1. Cu4 La1 Rh1 (No. 65): r2SCAN meta-GGA bulk modulus 129 GPa
2. trinickel aluminide (No. 139): GGA-PBEsol volume 10.9 Å³/atom
3. Pb3P4O13 (P-1): r2SCAN meta-GGA electron mass (at 13° from c) 0.64 m_e, electron mass (at 7° from [1−10]) 0.99 m_e, electron mass (at 25° from [111]) 1.3 m_e
4. Cd2 Cu1 Ti6 (No. 69): r²SCAN+SOC (remark: doubtful: the cell and its end members may not have kept one structure) energy of mixing from Ti2Cd and Ti2Cu in the I4/mmm structure 46.78 meV/atom
5. Fe4 Ge7 Hf4 (No. 139): r2SCAN meta-GGA bulk modulus 140 GPa
6. Au2 In3 Rh1 Y3 (No. 189): PBEsol + SOC phonon energy below which half of the resistivity at 77 K lies 5.8 meV
7. KO (Cmce), -1.5% uniaxial strain along [100]: DFT-LDA (remark: doubtful) hole mass (harmonic mean over directions) 3.362 m_e
8. Al3 Mo2 (No. 139), under 6 GPa: TM volume 14.6 Å³/atom
9. K1 O4 Pa1 V1 (No. 74): r²SCAN+U shifted to the HSE06 gap refractive index at 589 nm (along a) 1.94, refractive index at 589 nm (along b) 2.11, refractive index at 589 nm (along c) 2.11
10. Ce4 N2 Te3 (No. 12): HSE06 hybrid DFT calculated least direct gap 1.07 eV
11. Rb2FeIF6 (I4/mmm): r²SCAN+U mean Bader basin volume (Rb) 30.7 Å³, mean Bader basin volume (Fe) 7.2 Å³, mean Bader basin volume (I) 35.7 Å³, mean Bader basin volume (F) 17.1 Å³
12. Pd4Ag5 (Immm): r2SCAN meta-GGA volume 16.1 Å³/atom
13. Co1 Ni2 Rh1 (No. 40): r²SCAN + SOC magnetic anisotropy constant 0.086 MJ/m³, magnetic anisotropy energy 0.0082 meV per magnetic atom, magnetic anisotropy field 0.19 T, magnetic hardness parameter 0.28, bound on the energy product 144 kJ/m³, spin magnetisation 1.16 T
14. Ag1 Sc1 Zr1 (No. 12): r2SCAN meta-GGA permittivity at 633 nm (ε1) -4.9, permittivity at 633 nm (ε2) 23
15. tetragonal cobalt(II) selenide (No. 129): r²SCAN+rVV10 log moment slope with log volume 1.01, hydrostatic bulk modulus 32.6 GPa
16. α-ZnP2O6 (C2/c), Dy on Zn's site, in the growth that favours it most: r²SCAN with HSE06 band edges formation energy with Fermi level at valence band top (charge +1) -2.57 eV, formation energy with Fermi level at valence band top (charge 0) 3.47 eV, formation energy with Fermi level at valence band top (charge -1) 7.87 eV